DFT results

When Mg2PCl (space group I-42d) is calculated with r2SCAN+rVV10, the net magnetic moment is 0.00 μB/formula unit.

When PbFeO3 (space group Pm-3m) is calculated with optB88-vdW, the net magnetic moment is 3.48 μB/formula unit.

When Cs3CuCoO4 (space group Immm) is calculated with r2SCAN meta-GGA, the net magnetic moment is 0.00 μB/formula unit.

We ran DFT (PBEsol) on Sc3Ag3ReSe8 (space group R-3m) (remark: another spin order may be lower) and found that its net magnetic moment is 2.80 μB/formula unit.

When Li4BaSrCaSi2N6 (space group C2) is calculated with r2SCAN meta-GGA, the net magnetic moment is 0.00 μB/formula unit.

We ran r2SCAN meta-GGA on VMoC2 (space group R-3m) and found that its net magnetic moment is 0.00 μB/formula unit.

When Tl2CdSnSe4 (space group C2/c) is calculated with r2SCAN+rVV10, the net magnetic moment is 0.00 μB/formula unit.

When MgTa2S4 (space group Pnnm) is calculated with HSE06 hybrid DFT, the net magnetic moment is 0.00 μB/formula unit.

We ran r2SCAN+U+rVV10 on Mg2Ni2Ta2O9 (space group P-3c1) and found that its net magnetic moment is 0.00 μB/formula unit.

When Sr3(VO)2(AsO4)4 (space group P1) is calculated with r2SCAN+U, the net magnetic moment is 0.00 μB/formula unit.

When NaCuPuCl6 (space group P-31c) is calculated with r2SCAN+U+rVV10, the net magnetic moment is 4.00 μB/formula unit.

We ran r2SCAN meta-GGA on CrTaN2 (space group Cm) (remark: not the ground state) and found that its net magnetic moment is 2.92 μB/formula unit.

When CeCo2Ga2 (space group I4/mmm) is calculated with DFT (PBEsol), the net magnetic moment is 0.00 μB/formula unit.

When rhombohedral LaNiO3 is calculated with r2SCAN meta-GGA, the net magnetic moment is 1.0 μB/formula unit.

We ran HSEsol on Nd3AlSe6 (space group Cmc21) (remark: 4f moments left out) and found that its net magnetic moment is 0.00 μB/formula unit.

We ran rev-vdW-DF2 on LiSnN (space group P63mc) and found that its net magnetic moment is 0.00 μB/formula unit.

We ran r2SCAN+U on RbCrF6 (space group R-3) (remark: the magnetic order is undecided) and found that its net magnetic moment is 1.00 μB/formula unit.

When In3SbTe3 (space group R3m) is calculated with r2SCAN+rVV10, the net magnetic moment is 0.00 μB/formula unit.

We ran r2SCAN meta-GGA on LaIrSi2 (space group Cmcm) and found that its net magnetic moment is 0.00 μB/formula unit.

We ran r2SCAN+rVV10 on SrPd2In (space group P63/mmc) and found that its net magnetic moment is 0.00 μB/formula unit.

When Mn7Co (space group Im-3m) is calculated with r2SCAN meta-GGA, the net magnetic moment is 5.70 μB/formula unit.

We ran r2SCAN+U on InCrO2 (space group R-3m) and found that its net magnetic moment is 0.00 μB/formula unit.

When Ag3Cd3In (space group I4mm) is calculated with r2SCAN meta-GGA, the net magnetic moment is 0.00 μB/formula unit.

We ran r2SCAN+rVV10 on chalcopyrite CuAlS2 and found that its net magnetic moment is 0.00 μB/formula unit.